Computed values

- RbFe3Mo2O11 (P321): r2SCAN+U stabilisation energy of spiral magnetic order with respect to the lowest-energy collinear order 0.0 meV per magnetic atom, twist rate of the spin spiral 0 ° per nm, angle away from parallel or antiparallel alignment for the spiral's nearest rotating spins 0.00 degrees